Calculated properties

crystal  space group  functional  E_f [eV per atom]
Al2 As3 B1  Cmc2_1  HSEsol  -0.34
Cr1 O1  Cmcm  r²SCAN+U  -1.74
P3 V5  P6_3/mcm  r2SCAN  -0.85
Cu1 Sc1 Sn1  F-43m  r2SCAN  -0.60